First-principles data

When CaZnGa2 (space group Cmcm) is calculated with DFT (r2SCAN), the plasma energy is 4.41 eV, the vF,rms is 6.52 ×10⁵ m/s, the resistivity–mean free path product (ρλ) is 17.6 ×10⁻¹⁶ Ω m², the minimum unscreened plasma frequency is 4.23 eV, the plasma frequency along the direction where it is highest is 4.55 eV and the resistivity–mean free path product along the best axis is 16.7 ×10⁻¹⁶ Ω m².
When Sr3Te2Se (space group P-3m1) is calculated with r2SCAN and r2SCAN+rVV10, the largest ωLO among the polar modes is 181 cm⁻¹.
When a missing oxygen atom in amorphous O-In-Ga-Zn (14.3 at.% In, 14.3 at.% Ga and 14.3 at.% Zn, balance O) (mean of the individual site values, EF at the valence band top, Δμ = 0 relative to the O2 molecule) is calculated with hybrid DFT (HSE06) (remark: this method failed its lab check; a learned potential made the glass; only 2 of 12 sites gave a value; the carrier often lies away from the defect), the formation energy E^f[X^q] at q = -2 is 10.47 eV.
When a sheet of In2Te5 (space group C2/m) (2 layers) is calculated with r2SCAN+D3(BJ)-ATM, the cleavage energy is 0.3 J/m^2.